DFT results

Compound	Space group	Functional	Remark	net magnetic moment μ [μB per atom]
FeYF₆	C2/m	r2SCAN+rVV10	-	0.62
ScSe₂	C2/m	r2SCAN meta-GGA	-	0.00
CuBaO₂	P4₂/mmc	r2SCAN+U	-	0.00
NiCo₆Y₁₂	Im3̄	r2SCAN meta-GGA	-	0.01
Y2Co3Ga4	Fmmm	r2SCAN meta-GGA	-	0.15
Cu₃Cr	Pm3̄m	PBEsol+SOC	not the ground state; doubtful	1.02
U₃F₁₂·H₂O	Cm	r2SCAN+U	-	0.33
ZnPd₁₅Th₄	P4/mmm	r2SCAN meta-GGA	-	0.00